According to HSEsol, Na2ZnSiS4 (No. 33) has a unit cell volume of 679.7 Å³, a number of formula units Z of 4 and a volume per atom of 21.24 Å³.
At the r2SCAN+rVV10 level, PtSi2As2 (No. 14) shows a conventional cell volume of 182.4 Å³ and a number of atoms in the cell of 10.
According to DFT-PBEsol, WN2 (tungsten dinitride) (No. 181) has a unit-cell volume (9 atoms) of 187.5 Å³.
According to r2SCAN+rVV10, wolframite-type NiMoO4 (P2/c) has a unit cell volume (Z = 2) of 124.6 Å³ and a volume per atom of 10.38 Å³.
At the r2SCAN+rVV10 level, SrSe3 (No. 7) shows a cell volume of 226.0 Å³ and a number of formula units Z of 2.
According to PET-OMat-S (machine-learned potential), ScAlN2 (R-3m) has a cell volume V (hexagonal axes, 12 atoms) of 119.9 Å³ and a volume per atom of 9.989 Å³.
According to SevenNet-l3i5 (machine-learned potential), Mg2Zn8Se2Te5S3 (No. 6) has a cell volume V of 522.5 Å³, a number of atoms in the cell of 20 and a volume per atom of 26.13 Å³.
According to DFT-HSE06, SrCaZnP2 (Cmc21) has a unit cell volume (20 atoms) of 488.6 Å³.
At the r2SCAN+D3(BJ) level, Ga2Al3B3As8 (No. 187) shows a unit-cell volume (16 atoms) of 348.9 Å³ and a volume per atom of 21.81 Å³.
At the DFT-PBEsol level, Ga5P4As (No. 160) shows a conventional cell volume (hexagonal axes) of 617.9 Å³, a number of formula units Z of 3 and a volume per atom of 20.60 Å³.
At the rigid-ion Morse (force field) level, Sr2SiGeO6 (No. 4) shows a volume of the unit cell (20 atoms) of 310.6 Å³ and a volume per atom of 15.53 Å³.
According to PET-MAD-S 1.6 (machine-learned potential), YCd2Al2 (No. 139) has a conventional cell volume (10 atoms) of 216.6 Å³ and a volume per atom of 21.66 Å³.
According to DFT-HSE06, LiGaNb2O4 (No. 194) has a cell volume V (16 atoms) of 171.5 Å³ and a volume per atom of 10.72 Å³.
According to DFT-r2SCAN, PtAu3 (Pmm2) has a volume of the unit cell of 67.76 Å³ and a number of formula units Z of 1.
According to DFT-r2SCAN, Sc3NiCuSi (No. 11) has a cell volume V (12 atoms) of 211.1 Å³.
According to DFT-r2SCAN, Pt3Tl (Pm-3m) has a conventional cell volume of 67.07 Å³ and a number of atoms in the cell of 4.
At the r2SCAN+rVV10 level, CdPdCl4 (No. 113) shows a cell volume of 293.2 Å³ and a number of formula units Z of 2.
At the DFT-r2SCAN level, NaSi2As3 (Cc) shows a cell volume V (Z = 4) of 557.0 Å³.
At the DFT-r2SCAN level, MnHfBr6 (R-3) shows a unit-cell volume (hexagonal axes, Z = 3) of 694.1 Å³ and a volume per atom of 28.92 Å³.
At the PET-OMat-S (machine-learned potential) level, LaSiAl (No. 194) shows a unit cell volume of 137.9 Å³, a number of formula units Z of 2 and a volume per atom of 22.99 Å³.
At the DFT-r2SCAN level, C4H7I2NTe2 (Cc) shows a conventional cell volume of 1129 Å³ and a number of formula units Z of 4.
At the DFT-r2SCAN level, NaHg2AlO4 (No. 132) shows a unit-cell volume (Z = 2) of 291.5 Å³.
At the vdW-DF-cx level, FePtAl (P63/mmc) shows a conventional cell volume of 82.90 Å³, a number of formula units Z of 2 and a volume per atom of 13.82 Å³.
According to PET-OMat-S (machine-learned potential), Ni5InP (P4/mmm) has a cell volume V (Z = 1) of 87.17 Å³ and a volume per atom of 12.45 Å³.